DFT results

NbAu₈ in I4/mmm, No. 139 by r2SCAN -> absorptive part ε2 of the interband dielectric function averaged from 800 to 2500 nm 48
Pd4CuIn in C2/m by r2SCAN -> absorptive part ε2 of the interband dielectric function averaged from 800 to 2500 nm 24
Mg₂Ir₅SnB₂ in P4/mbm, No. 127 by r2SCAN -> absorptive part ε2 of the interband dielectric function averaged from 800 to 2500 nm 25
Fe₂Co in Cmmm, No. 65 by r2SCAN -> absorptive part ε2 of the interband dielectric function averaged from 800 to 2500 nm 25
PdSiSb in P2₁/c, No. 14 by r2SCAN -> absorptive part ε2 of the interband dielectric function averaged from 800 to 2500 nm 26
LaRh₃Cu₂ in P6/mmm, No. 191 by r2SCAN -> absorptive part ε2 of the interband dielectric function averaged from 800 to 2500 nm 58
Li₉Al₄Sn₅ in P-3m1, No. 164 by r2SCAN -> absorptive part ε2 of the interband dielectric function averaged from 800 to 2500 nm 33
Ta₃VRu₂ in Cmmm, No. 65 by r2SCAN -> absorptive part ε2 of the interband dielectric function averaged from 800 to 2500 nm 52
SrPdAgSb₂ in I-4m2, No. 119 by r²SCAN+rVV10 -> absorptive part ε2 of the interband dielectric function averaged from 800 to 2500 nm 17
ZrAuIn₂ in P4/mmm, No. 123 by r2SCAN -> absorptive part ε2 of the interband dielectric function averaged from 800 to 2500 nm 21
YZrIr₂Ga₄ in Amm2, No. 38 by r2SCAN -> absorptive part ε2 of the interband dielectric function averaged from 800 to 2500 nm 28
Ca₂CuZn₄Si₃ in P-4m2, No. 115 by r2SCAN -> absorptive part ε2 of the interband dielectric function averaged from 800 to 2500 nm 18
Ca₂Ga₅Ge in Cmcm, No. 63 by r2SCAN -> absorptive part ε2 of the interband dielectric function averaged from 800 to 2500 nm 35
NiRu₄Ir₅ in P4/mmm, No. 123 by r2SCAN -> absorptive part ε2 of the interband dielectric function averaged from 800 to 2500 nm 85
BaPd2SnSe4 in I-42m by r²SCAN+rVV10 -> absorptive part ε2 of the interband dielectric function averaged from 800 to 2500 nm 15
Y6Pt2In in Immm by r2SCAN -> absorptive part ε2 of the interband dielectric function averaged from 800 to 2500 nm 37
La₂Ir₄InGe₃ in P-4m2, No. 115 by r2SCAN -> absorptive part ε2 of the interband dielectric function averaged from 800 to 2500 nm 31
V₅Ru₆Rh in Immm, No. 71 by r2SCAN -> absorptive part ε2 of the interband dielectric function averaged from 800 to 2500 nm 57
ScZrCu₄Al₂ in P4/mmm, No. 123 by r2SCAN -> absorptive part ε2 of the interband dielectric function averaged from 800 to 2500 nm 21
LaAg₂Al₄Si in P4/nmm, No. 129 by r2SCAN -> absorptive part ε2 of the interband dielectric function averaged from 800 to 2500 nm 32
Ba₂Rh₅B₄ in Fmmm, No. 69 by r2SCAN -> absorptive part ε2 of the interband dielectric function averaged from 800 to 2500 nm 26
SrGdFe4C4 in P4/mmm by r2SCAN -> absorptive part ε2 of the interband dielectric function averaged from 800 to 2500 nm 27
BaRuIrB2 in I-4m2 by r2SCAN -> absorptive part ε2 of the interband dielectric function averaged from 800 to 2500 nm 5.8
CdPdRh₂O₆ in Cmmm, No. 65 by r2SCAN -> absorptive part ε2 of the interband dielectric function averaged from 800 to 2500 nm 8.0